Task: estimate the r²SCAN+rVV10 result for Zn2SnS2Cl4 (P42/nmc).
Answer: density ρ 3.43 g/cm³ and cohesive energy 3.11 eV per atom

Q: What does r2SCAN meta-GGA give for orthorhombic Zr$_{6}$Rh$_{5}$Pt (Immm)?
A: The reflectivity (450 nm) is 36 %, the reflectivity (550 nm) is 42 %, the reflectivity (633 nm) is 54 % and the reflectivity (650 nm) is 57 %.

Task: estimate the r²SCAN+U result for the (310) facet of monoclinic Ca$_{2}$Ni$_{3}$O$_{8}$ (C2/m) (NM calculation).
Answer: surface energy 1.44 J/m²

Task: estimate the r²SCAN+rVV10 result for tetragonal MgIn$_{3}$Bi$_{2}$ (I4$_{1}$/amd).
Answer: V$_{zz}$(Mg) -0.18 ×10²¹ V/m², EFG asymmetry parameter η at the Mg site 0.00, absolute value of eQV_zz/h at the magnesium nucleus 0.850 MHz, highest pure quadrupole resonance frequency of magnesium 0.255 MHz, V$_{zz}$(Bi) 23.8 ×10²¹ V/m² and EFG asymmetry parameter η at the Bi site 0.86

Task: estimate the r²SCAN+rVV10 result for glassy SiC:H (25 at.% Si, 48 at.% C and 27 at.% H, 2.115 g/cc) (remark: a learned potential made the glass).
Answer: pressure P -2.4 GPa

Q: What does r2SCAN meta-GGA give for Ca2Ag2SeTeF2 (P4mm)?
A: The lowest optical phonon frequency at Γ (imaginary shown as negative) is 44.70 cm⁻¹, the ⟨ε$_{∞}$⟩ is 5.797 and the static refractive index n(0) averaged over directions is 2.408.

Q: What does HSE06 with spin–orbit coupling give for trigonal YGaI (P$\bar{3}$m1)?
A: The Seebeck coefficient S$_{a}$ of the undoped material at 300 K is -78 uV/K, the Seebeck coefficient S$_{a}$ of the undoped material at 600 K is -96 uV/K, the Seebeck coefficient S$_{a}$ of the undoped material at 900 K is -99 uV/K, the intrinsic c-axis thermopower at 300 K is 43 uV/K, the intrinsic c-axis thermopower at 600 K is 55 uV/K and the intrinsic c-axis thermopower at 900 K is 51 uV/K.

Task: estimate the r²SCAN+rVV10 result for monoclinic Sr$_{3}$AsI$_{3}$ (P2$_{1}$/m).
Answer: V$_{zz}$(As) 1.72 ×10²¹ V/m², EFG asymmetry parameter η at the As site 0.12, absolute value of eQV_zz/h at the arsenic nucleus 12.9 MHz and highest pure quadrupole resonance frequency of arsenic 6.48 MHz

Task: estimate the rev-vdW-DF2 result for Hf3Ti3S2Se10 (Cm) (on the lattice of Hf3Zr3S2Se10) (remark: doubtful: the gap is so narrow that the bands may be crossed or inverted).
Answer: calculated energy band gap 0.07 eV

Task: estimate the DFT (PBEsol) result for monoclinic ordered Cd$_{0.4}$Hg$_{0.4}$Zn$_{0.2}$Se$_{0.6}$S$_{0.4}$ (Cm) ((100) plane strained biaxially by -1%) (remark: doubtful: the gap is so narrow that the bands may be crossed or inverted).
Answer: calculated energy band gap 0.04 eV

Task: estimate the r2SCAN meta-GGA result for monoclinic PbZnP$_{2}$O$_{7}$ (P2$_{1}$/c).
Answer: formation energy from the elements -2.18 eV per atom

Q: What does r2SCAN meta-GGA give for MoPd4Au (Pmmm)?
A: The reflectivity (450 nm) is 69 %, the reflectivity (550 nm) is 68 %, the reflectivity (633 nm) is 67 % and the reflectivity (650 nm) is 67 %.

Q: What does HSE06 hybrid DFT give for monoclinic Pd$_{3}$GaSb (P2$_{1}$/m)?
A: The calculated energy band gap is 0.00 eV.

Q: What does r²SCAN+rVV10 with HSE06 band edges give for the point defect La$_{\mathrm{Ba}}$ in monoclinic Ba$_{5}$SnTe$_{6}$ (C2/m) (2a site at (0, 0, 0))?
A: The (+1/0) charge transition level above the VBM is 2.29 eV and the (+1/0) charge transition level below the CBM is 0.01 eV.

Task: estimate the r2SCAN meta-GGA result for Zr5Ti2In5 (C2/m).
Answer: Bader volume averaged over Zr sites 19.3 Å3, Bader volume averaged over Ti sites 16.0 Å3 and Bader volume averaged over In sites 26.0 Å3

Task: estimate the HSE06 hybrid DFT result for rhombohedral NaHf$_{2}$(AsO$_{4}$)$_{3}$ (R$\bar{3}$c).
Answer: calculated direct band gap 6.20 eV, calculated energy gap including spin-orbit interaction 6.20 eV and calculated direct band gap with SOC 6.20 eV